Simulation summary

Within r2SCAN, MgCa2F6 (P42/mnm) is found to have a C11 of 99.6 GPa, a C12 of 76.7 GPa, a C13 of 56.4 GPa, a C33 of 159 GPa, a C44 of 26.7 GPa and a C66 of 76.9 GPa.

Within r2SCAN, Rh9FeTa2 (P4/mmm) is found to have a C11 of 412 GPa, a C12 of 197 GPa, a C13 of 198 GPa, a C33 of 407 GPa, a C44 of 186 GPa and a C66 of 189 GPa.